[PBE+D3(BJ)] Mo₃ReS₈ [Pmm2, orthorhombic]: unit-cell volume = 205.8 Å³, number of formula units Z = 1
[r2SCAN] B2 RhGa [Pm-3m]: volume of the unit cell = 27.14 Å³, number of atoms in the cell = 2, volume per atom = 13.57 Å³
[r2SCAN+rVV10] Li2MgGeSe4 [I-42m]: unit cell volume = 378.7 Å³, number of formula units Z = 2
[PBEsol] Sc₅ZrRh₆ [Cmmm, orthorhombic]: unit cell volume (Z = 2) = 393.6 Å³
[r2SCAN+rVV10] Ga(HF₂)F₂ [P2₁/c, monoclinic]: cell volume V = 125.9 Å³, number of formula units Z = 2
[r2SCAN] TiPdGe [Pnma, orthorhombic]: cell volume (12 atoms) = 186.0 Å³
[r2SCAN] BaIr₅B₃ [C2, monoclinic]: unit-cell volume (72 atoms) = 1099 Å³
[LDA] LaNiSi [I4₁md, tetragonal]: cell volume = 231.4 Å³, number of atoms in the cell = 12, volume per atom = 19.28 Å³
[r2SCAN-L] Pd₂Cu₂Zn [I4/mmm, tetragonal]: conventional cell volume (10 atoms) = 134.5 Å³, volume per atom = 13.45 Å³
[PBEsol] Ti₂Nb₂CoRu₃ [Fmmm, orthorhombic]: unit-cell volume (Z = 4) = 465.7 Å³
[PBE] HfTiW₄ [F-43m, cubic]: unit-cell volume (24 atoms) = 429.8 Å³
[r2SCAN] Sc₃RhB₂ [Pmmm, orthorhombic]: unit-cell volume = 174.8 Å³, number of atoms in the cell = 12
[PBEsol] Cs₂CuAuC₄ [P4/mmm, tetragonal]: volume of the conventional unit cell = 224.1 Å³, number of atoms in the cell = 8
[HSE06] KI2 [C2/m]: conventional cell volume (12 atoms) = 648.9 Å³
[PBE] Ga₃AlN₄ [C2/m, monoclinic]: volume of the conventional unit cell = 150.8 Å³, number of formula units Z = 2
[r2SCAN+D3(BJ)] HfZrTiTeS₅ [P1, triclinic]: unit-cell volume (Z = 1) = 209.6 Å³
[r2SCAN+rVV10] Cs₂CuFeBr₆ [I4/mmm, tetragonal]: volume of the conventional unit cell = 575.2 Å³, number of atoms in the cell = 20
[r2SCAN] U4Os7Be6 [Im-3m]: cell volume = 497.1 Å³, number of formula units Z = 2, volume per atom = 14.62 Å³
[EAM (force field)] FePdNi₄ [C2/m, monoclinic]: cell volume V = 141.3 Å³, number of formula units Z = 2
[HSE06] NiAs-type TiAs: volume of the unit cell (4 atoms) = 69.44 Å³
[r2SCAN+U] MnAs₂O₇ [P2₁, monoclinic]: unit cell volume = 262.8 Å³, number of atoms in the cell = 20
[LDA] h-BN [P63/mmc]: cell volume V (4 atoms) = 35.01 Å³
[r2SCAN] NiIn2 [I4/mcm]: unit-cell volume (12 atoms) = 222.2 Å³, volume per atom = 18.52 Å³
[GFN1-xTB (tight binding)] Ge₄Sn [C2/m, monoclinic]: volume of the unit cell = 513.3 Å³, number of formula units Z = 4